{"formula": "Zr6CO2N3", "sg": "C2/m", "xc": "r2SCAN meta-GGA", "energy above hull [meV/atom]": 72, "cohesive energy [eV/atom]": 7.21, "states at Fermi level [per eV per atom]": 0.36, "unenhanced Sommerfeld coefficient [mJ/(mol K²)]": 10.2, "density [g/cm³]": 7.14}
{"formula": "LiEuLuSe3", "sg": "C2/m", "xc": "r2SCAN meta-GGA", "energy above hull [meV/atom]": 23, "cohesive energy [eV/atom]": 4.64, "states at Fermi level [per eV per atom]": 0.16, "unenhanced Sommerfeld coefficient [mJ/(mol K²)]": 2.34, "density [g/cm³]": 6.54}
{"formula": "AgNb3Se6", "sg": "P63/mcm", "xc": "r2SCAN meta-GGA", "energy above hull [meV/atom]": 18, "cohesive energy [eV/atom]": 4.62, "states at Fermi level [per eV per atom]": 0.51, "unenhanced Sommerfeld coefficient [mJ/(mol K²)]": 11.9, "density [g/cm³]": 6.33}
{"formula": "Y2CuAl", "sg": "P4/mmm", "xc": "r2SCAN meta-GGA", "energy above hull [meV/atom]": 35, "cohesive energy [eV/atom]": 4.26, "states at Fermi level [per eV per atom]": 0.65, "unenhanced Sommerfeld coefficient [mJ/(mol K²)]": 6.16, "density [g/cm³]": 5.01}
{"formula": "Cu2Zn3", "sg": "Fdd2", "xc": "r2SCAN meta-GGA", "energy above hull [meV/atom]": 59, "cohesive energy [eV/atom]": 2.51, "states at Fermi level [per eV per atom]": 0.22, "unenhanced Sommerfeld coefficient [mJ/(mol K²)]": 2.55, "density [g/cm³]": 8.40}
{"formula": "ScPd2", "sg": "Pnma", "xc": "r2SCAN meta-GGA", "energy above hull [meV/atom]": 1, "cohesive energy [eV/atom]": 4.98, "states at Fermi level [per eV per atom]": 0.41, "unenhanced Sommerfeld coefficient [mJ/(mol K²)]": 2.91, "density [g/cm³]": 8.72}
{"formula": "CaLaNiO4", "sg": "I4mm", "xc": "r2SCAN+U", "energy above hull [meV/atom]": 38, "states at Fermi level [per eV per atom]": 0.12, "unenhanced Sommerfeld coefficient [mJ/(mol K²)]": 2.03, "density [g/cm³]": 5.78}
{"formula": "VPd9In2", "sg": "P4/mmm", "xc": "r2SCAN meta-GGA", "energy above hull [meV/atom]": 8, "cohesive energy [eV/atom]": 4.29, "states at Fermi level [per eV per atom]": 0.63, "unenhanced Sommerfeld coefficient [mJ/(mol K²)]": 17.8, "density [g/cm³]": 11.08}
{"formula": "Cs3Ni2Cl8", "sg": "C2", "xc": "r2SCAN+U+rVV10", "energy above hull [meV/atom]": 131, "states at Fermi level [per eV per atom]": 0.36, "unenhanced Sommerfeld coefficient [mJ/(mol K²)]": 10.9, "density [g/cm³]": 3.28}
{"formula": "Sc4SnSbO", "sg": "Cmcm", "xc": "r2SCAN meta-GGA", "energy above hull [meV/atom]": 81, "cohesive energy [eV/atom]": 5.03, "states at Fermi level [per eV per atom]": 0.61, "unenhanced Sommerfeld coefficient [mJ/(mol K²)]": 10.08, "density [g/cm³]": 5.14, "formation energy with spin-orbit coupling [eV/atom]": -1.495}
{"formula": "MnAuZn2", "sg": "F-43m", "xc": "r2SCAN meta-GGA", "energy above hull [meV/atom]": 44, "cohesive energy [eV/atom]": 2.58, "states at Fermi level [per eV per atom]": 0.33, "unenhanced Sommerfeld coefficient [mJ/(mol K²)]": 3.12, "density [g/cm³]": 10.56, "formation energy with spin-orbit coupling [eV/atom]": -0.198}
{"formula": "LaIrAuSn2", "sg": "P21/m", "xc": "r2SCAN meta-GGA", "energy above hull [meV/atom]": 0.0, "cohesive energy [eV/atom]": 4.92, "states at Fermi level [per eV per atom]": 0.49, "unenhanced Sommerfeld coefficient [mJ/(mol K²)]": 5.80, "density [g/cm³]": 10.98, "formation energy with spin-orbit coupling [eV/atom]": -0.715}
{"formula": "Zr4Ru3Rh", "sg": "Pmmm", "xc": "r2SCAN meta-GGA", "energy above hull [meV/atom]": 25, "cohesive energy [eV/atom]": 6.62, "states at Fermi level [per eV per atom]": 0.51, "unenhanced Sommerfeld coefficient [mJ/(mol K²)]": 9.60, "density [g/cm³]": 9.20}
{"formula": "Dy2FeC4", "sg": "Ibam", "xc": "r2SCAN meta-GGA", "energy above hull [meV/atom]": 0.0, "states at Fermi level [per eV per atom]": 0.03, "unenhanced Sommerfeld coefficient [mJ/(mol K²)]": 0.56, "density [g/cm³]": 7.95, "net moment without 4f moments [μB per formula unit]": 0.00}
{"formula": "PdAg", "sg": "P-6m2", "xc": "r2SCAN meta-GGA", "energy above hull [meV/atom]": 12, "cohesive energy [eV/atom]": 3.55, "states at Fermi level [per eV per atom]": 0.49, "unenhanced Sommerfeld coefficient [mJ/(mol K²)]": 2.32, "density [g/cm³]": 11.13}
{"formula": "HfTi2Al", "sg": "P4/mmm", "xc": "r2SCAN meta-GGA", "energy above hull [meV/atom]": 35, "cohesive energy [eV/atom]": 5.08, "states at Fermi level [per eV per atom]": 0.84, "unenhanced Sommerfeld coefficient [mJ/(mol K²)]": 7.96, "density [g/cm³]": 6.98, "formation energy with spin-orbit coupling [eV/atom]": -0.250}
{"formula": "KAgPuTeSe2", "sg": "P21/m", "xc": "r2SCAN+rVV10", "energy above hull [meV/atom]": 31, "cohesive energy [eV/atom]": 3.83, "states at Fermi level [per eV per atom]": 0.44, "unenhanced Sommerfeld coefficient [mJ/(mol K²)]": 6.18, "density [g/cm³]": 6.38, "formation energy with spin-orbit coupling [eV/atom]": -1.222}
{"formula": "Mn2Pt8Zn", "sg": "C2/m", "xc": "r2SCAN meta-GGA", "energy above hull [meV/atom]": 73, "cohesive energy [eV/atom]": 5.28, "states at Fermi level [per eV per atom]": 0.71, "unenhanced Sommerfeld coefficient [mJ/(mol K²)]": 18.3, "density [g/cm³]": 17.53, "formation energy with spin-orbit coupling [eV/atom]": -0.407}
{"formula": "SrCaPdAl", "sg": "R3m", "xc": "r2SCAN+rVV10", "energy above hull [meV/atom]": 88, "cohesive energy [eV/atom]": 3.55, "states at Fermi level [per eV per atom]": 0.72, "unenhanced Sommerfeld coefficient [mJ/(mol K²)]": 6.76, "density [g/cm³]": 3.43}
{"formula": "Pd8Zn", "sg": "I4/mmm", "xc": "r2SCAN meta-GGA", "energy above hull [meV/atom]": 0.0, "cohesive energy [eV/atom]": 3.97, "states at Fermi level [per eV per atom]": 1.39, "unenhanced Sommerfeld coefficient [mJ/(mol K²)]": 29.61, "density [g/cm³]": 11.49}
{"formula": "Mg2Mn3AlS8", "sg": "C2/m", "xc": "r2SCAN meta-GGA", "energy above hull [meV/atom]": 53, "cohesive energy [eV/atom]": 4.03, "states at Fermi level [per eV per atom]": 0.20, "unenhanced Sommerfeld coefficient [mJ/(mol K²)]": 6.6, "density [g/cm³]": 3.07}
{"formula": "In2GaBi", "sg": "P4/mmm", "xc": "r2SCAN+rVV10", "energy above hull [meV/atom]": 132, "cohesive energy [eV/atom]": 2.61, "states at Fermi level [per eV per atom]": 0.48, "unenhanced Sommerfeld coefficient [mJ/(mol K²)]": 4.52, "density [g/cm³]": 8.20, "formation energy with spin-orbit coupling [eV/atom]": 0.112}
{"formula": "Zr2Se2S", "sg": "Immm", "xc": "r2SCAN meta-GGA", "energy above hull [meV/atom]": 41, "cohesive energy [eV/atom]": 5.53, "states at Fermi level [per eV per atom]": 0.43, "unenhanced Sommerfeld coefficient [mJ/(mol K²)]": 5.00, "density [g/cm³]": 5.58}
{"formula": "BaNi2Zn", "sg": "Pmma", "xc": "r2SCAN meta-GGA", "energy above hull [meV/atom]": 18, "cohesive energy [eV/atom]": 3.33, "states at Fermi level [per eV per atom]": 0.61, "unenhanced Sommerfeld coefficient [mJ/(mol K²)]": 5.80, "density [g/cm³]": 6.56}